Calculated properties

TlFe3(SO4)2(OH)6 (space group R-3m), at 300 K by r2SCAN+U => κ_L 1.7 W/mK, phonon thermal conductivity of the isotopically pure crystal 1.7 W/mK, lattice thermal conductivity at a crystallite size of 100 nm 1.5 W/mK, lattice thermal diffusivity 0.73 mm²/s, constant-volume volumetric heat capacity ρc_v 2.38 MJ/(m³ K), C_v-weighted anharmonic phonon linewidth as % of frequency 7.5
monoclinic MgB2O4 (space group C2/c, no. 15), for T = 300 K by r2SCAN => κ_L 21 W/mK, phonon thermal conductivity of the isotopically pure crystal 22 W/mK, lattice thermal conductivity at a crystallite size of 100 nm 14 W/mK, lattice thermal diffusivity 7.5 mm²/s, constant-volume volumetric heat capacity ρc_v 2.81 MJ/(m³ K), C_v-weighted anharmonic phonon linewidth as % of frequency 0.88
tetragonal HgLiPS4 (space group I-4, no. 82), for T = 300 K by r2SCAN => a-axis phonon thermal conductivity κ_ph 0.69 W/mK, lattice thermal conductivity along the b axis 0.69 W/mK, phonon thermal conductivity parallel to c 0.93 W/mK
monoclinic ZnSeF (space group C2, no. 5), for T = 300 K by r2SCAN => κ_L 2.2 W/mK, phonon thermal conductivity of the isotopically pure crystal 2.2 W/mK, lattice thermal conductivity at a crystallite size of 100 nm 1.5 W/mK, lattice thermal diffusivity 1.2 mm²/s, constant-volume volumetric heat capacity ρc_v 1.79 MJ/(m³ K), C_v-weighted anharmonic phonon linewidth as % of frequency 4.1
monoclinic ZnCu2SiSeS3 (space group Cm, no. 8), for T = 300 K by r2SCAN => a-axis phonon thermal conductivity κ_ph 7.4 W/mK, lattice thermal conductivity along the b axis 6.5 W/mK, phonon thermal conductivity parallel to c 6.7 W/mK
CoGaAlO4 (space group P41), at 300 K by r2SCAN+U => a-axis phonon thermal conductivity κ_ph 27 W/mK, lattice thermal conductivity along the b axis 27 W/mK, phonon thermal conductivity parallel to c 29 W/mK
Ag2MnSiSe4 (space group Pmn21), at 300 K by r2SCAN+rVV10 => a-axis phonon thermal conductivity κ_ph 0.57 W/mK, lattice thermal conductivity along the b axis 0.39 W/mK, phonon thermal conductivity parallel to c 0.49 W/mK
rhombohedral TiIn2MnO6 (space group R3, no. 146), for T = 300 K by r2SCAN+U => a-axis phonon thermal conductivity κ_ph 7.5 W/mK, lattice thermal conductivity along the b axis 7.5 W/mK, phonon thermal conductivity parallel to c 7.2 W/mK
CsHoCdTe3 (space group Cmcm), at 300 K by r2SCAN+rVV10 => κ_L 1.1 W/mK, phonon thermal conductivity of the isotopically pure crystal 1.1 W/mK, lattice thermal conductivity at a crystallite size of 100 nm 0.87 W/mK, lattice thermal diffusivity 0.98 mm²/s, constant-volume volumetric heat capacity ρc_v 1.11 MJ/(m³ K), C_v-weighted anharmonic phonon linewidth as % of frequency 2.1
orthorhombic CdMg2TeSe2 (space group Cmc21, no. 36), for T = 300 K by r2SCAN+rVV10 => κ_L 4.4 W/mK, phonon thermal conductivity of the isotopically pure crystal 4.5 W/mK, lattice thermal conductivity at a crystallite size of 100 nm 2.4 W/mK, lattice thermal diffusivity 3.3 mm²/s, constant-volume volumetric heat capacity ρc_v 1.35 MJ/(m³ K), C_v-weighted anharmonic phonon linewidth as % of frequency 1.2
orthorhombic SrBa3S4 (space group Cmmm, no. 65), for T = 600 K by r2SCAN+rVV10 => a-axis phonon thermal conductivity κ_ph 2.6 W/mK, lattice thermal conductivity along the b axis 2.3 W/mK, phonon thermal conductivity parallel to c 2.8 W/mK
Sr3FeN3 (space group Cmcm), at 300 K by r2SCAN => a-axis phonon thermal conductivity κ_ph 3.2 W/mK, lattice thermal conductivity along the b axis 3.9 W/mK, phonon thermal conductivity parallel to c 4.8 W/mK
CaVP2O7 (space group P-1), at 300 K by r2SCAN+U => a-axis phonon thermal conductivity κ_ph 2.4 W/mK, lattice thermal conductivity along the b axis 3.5 W/mK, phonon thermal conductivity parallel to c 2.9 W/mK
tetragonal PrTeCl (space group P4/nmm, no. 129), for T = 300 K by r2SCAN+rVV10 => a-axis phonon thermal conductivity κ_ph 5.0 W/mK, lattice thermal conductivity along the b axis 5.0 W/mK, phonon thermal conductivity parallel to c 3.8 W/mK
EuPS3 (space group P21/c), at 600 K by r2SCAN => a-axis phonon thermal conductivity κ_ph 0.78 W/mK, lattice thermal conductivity along the b axis 0.89 W/mK, phonon thermal conductivity parallel to c 0.91 W/mK
orthorhombic MgB12C2 (space group Imma, no. 74), for T = 600 K by r2SCAN => a-axis phonon thermal conductivity κ_ph 22 W/mK, lattice thermal conductivity along the b axis 11 W/mK, phonon thermal conductivity parallel to c 19 W/mK
Lu4Zr3O12 (space group P1), at 300 K by r2SCAN => κ_L 3.2 W/mK, phonon thermal conductivity of the isotopically pure crystal 3.2 W/mK, lattice thermal conductivity at a crystallite size of 100 nm 2.2 W/mK, lattice thermal diffusivity 1.2 mm²/s, constant-volume volumetric heat capacity ρc_v 2.57 MJ/(m³ K), C_v-weighted anharmonic phonon linewidth as % of frequency 3.0
Al2Se3 (space group Cc), at 300 K by r2SCAN+rVV10 => a-axis phonon thermal conductivity κ_ph 7.4 W/mK, lattice thermal conductivity along the b axis 6.1 W/mK, phonon thermal conductivity parallel to c 7.8 W/mK
triclinic GaPdF6 (space group P-1, no. 2), for T = 300 K by r2SCAN => a-axis phonon thermal conductivity κ_ph 9.3 W/mK, lattice thermal conductivity along the b axis 8.0 W/mK, phonon thermal conductivity parallel to c 12 W/mK
trigonal CuLuS2 (space group P3m1, no. 156), for T = 300 K by r2SCAN => κ_L 5.5 W/mK, phonon thermal conductivity of the isotopically pure crystal 5.5 W/mK, lattice thermal conductivity at a crystallite size of 100 nm 2.9 W/mK, lattice thermal diffusivity 2.8 mm²/s, constant-volume volumetric heat capacity ρc_v 1.98 MJ/(m³ K), C_v-weighted anharmonic phonon linewidth as % of frequency 3.1
scheelite-type HfSiO4 (space group I41/a), at 600 K by r2SCAN => a-axis phonon thermal conductivity κ_ph 8.4 W/mK, lattice thermal conductivity along the b axis 8.4 W/mK, phonon thermal conductivity parallel to c 5.6 W/mK
hexagonal BeNaAs (space group P63/mmc, no. 194), for T = 600 K by r2SCAN => κ_L 4.1 W/mK, phonon thermal conductivity of the isotopically pure crystal 4.1 W/mK, lattice thermal conductivity at a crystallite size of 100 nm 3.3 W/mK, lattice thermal diffusivity 1.9 mm²/s, constant-volume volumetric heat capacity ρc_v 2.12 MJ/(m³ K), C_v-weighted anharmonic phonon linewidth as % of frequency 3.4
monoclinic PaCrSr2S6 (space group P21/c, no. 14), for T = 300 K by r2SCAN => a-axis phonon thermal conductivity κ_ph 2.1 W/mK, lattice thermal conductivity along the b axis 2.4 W/mK, phonon thermal conductivity parallel to c 2.4 W/mK
monoclinic BiYBa2O6 (space group C2/m, no. 12), for T = 300 K by r2SCAN => κ_L 1.7 W/mK, phonon thermal conductivity of the isotopically pure crystal 1.7 W/mK, lattice thermal conductivity at a crystallite size of 100 nm 1.5 W/mK, lattice thermal diffusivity 0.76 mm²/s, constant-volume volumetric heat capacity ρc_v 2.21 MJ/(m³ K), C_v-weighted anharmonic phonon linewidth as % of frequency 4.8
Ba2FeO3F (space group P4/nmm), at 600 K by r2SCAN+U => κ_L 2.1 W/mK, phonon thermal conductivity of the isotopically pure crystal 2.1 W/mK, lattice thermal conductivity at a crystallite size of 100 nm 1.8 W/mK, lattice thermal diffusivity 0.86 mm²/s, constant-volume volumetric heat capacity ρc_v 2.51 MJ/(m³ K), C_v-weighted anharmonic phonon linewidth as % of frequency 7.9
monoclinic V4CrFeO12 (space group C2, no. 5), for T = 300 K by r2SCAN+U => κ_L 3.8 W/mK, phonon thermal conductivity of the isotopically pure crystal 3.8 W/mK, lattice thermal conductivity at a crystallite size of 100 nm 2.7 W/mK, lattice thermal diffusivity 1.6 mm²/s, constant-volume volumetric heat capacity ρc_v 2.30 MJ/(m³ K), C_v-weighted anharmonic phonon linewidth as % of frequency 2.6
BaRh(PO4)2 (space group C2/m), at 300 K by r2SCAN => κ_L 2.5 W/mK, phonon thermal conductivity of the isotopically pure crystal 2.6 W/mK, lattice thermal conductivity at a crystallite size of 100 nm 2.1 W/mK, lattice thermal diffusivity 1.2 mm²/s, constant-volume volumetric heat capacity ρc_v 2.06 MJ/(m³ K), C_v-weighted anharmonic phonon linewidth as % of frequency 2.7
trigonal Ca2SrN2 (space group P-3m1, no. 164), for T = 300 K by r2SCAN => a-axis phonon thermal conductivity κ_ph 3.3 W/mK, lattice thermal conductivity along the b axis 3.3 W/mK, phonon thermal conductivity parallel to c 3.1 W/mK
MgAl2O4 spinel (space group Fd-3m), at 300 K by r2SCAN => κ_L 36 W/mK, phonon thermal conductivity of the isotopically pure crystal 36 W/mK, lattice thermal conductivity at a crystallite size of 100 nm 19 W/mK, lattice thermal diffusivity 12 mm²/s, constant-volume volumetric heat capacity ρc_v 2.89 MJ/(m³ K), C_v-weighted anharmonic phonon linewidth as % of frequency 0.77 [measured: thermal conductivity 15 W/(m K) (ceramic)]
chalcopyrite AlAgS2 (space group I-42d, no. 122), for T = 300 K by r2SCAN => a-axis phonon thermal conductivity κ_ph 1.2 W/mK, lattice thermal conductivity along the b axis 1.2 W/mK, phonon thermal conductivity parallel to c 1.1 W/mK
ilmenite-type MgSnO3 (space group R-3), at 300 K by r2SCAN => κ_L 14 W/mK, phonon thermal conductivity of the isotopically pure crystal 14 W/mK, lattice thermal conductivity at a crystallite size of 100 nm 7.0 W/mK, lattice thermal diffusivity 5.0 mm²/s, constant-volume volumetric heat capacity ρc_v 2.74 MJ/(m³ K), C_v-weighted anharmonic phonon linewidth as % of frequency 1.2 [measured: MgSnO3 (phase not stated): thermal conductivity 8.08 W/(m K) (321.7 K, bulk density 5.18 g/cm3, water absorption 0.26%)]
triclinic SrMg2As2O8 (space group P-1, no. 2), for T = 300 K by r2SCAN => κ_L 2.7 W/mK, phonon thermal conductivity of the isotopically pure crystal 2.7 W/mK, lattice thermal conductivity at a crystallite size of 100 nm 2.1 W/mK, lattice thermal diffusivity 1.1 mm²/s, constant-volume volumetric heat capacity ρc_v 2.35 MJ/(m³ K), C_v-weighted anharmonic phonon linewidth as % of frequency 2.7